Computed values

Within SevenNet-l3i5 (machine-learned potential), NiCo (R-3m) is found to have a conventional cell volume (hexagonal axes) of 64.38 Å³, a number of formula units Z of 3 and a volume per atom of 10.73 Å³.

cubic SrTiO3 (Pm-3m) was studied in LAK, where its unit cell volume equals 61.25 Å³ and its number of atoms in the cell equals 5.

Within PET-OMAD-S (machine-learned potential), Zn<sub>2</sub>AsN<sub>3</sub> (Cmc2<sub>1</sub>) is found to have a volume of the unit cell (24 atoms) of 278.1 Å³ and a volume per atom of 11.59 Å³.

Within DFT (PBEsol), ordered Mg<sub>0.875</sub>Zn<sub>0.125</sub> (Fm-3m) is found to have a unit cell volume of 682.6 Å³ and a number of atoms in the cell of 32.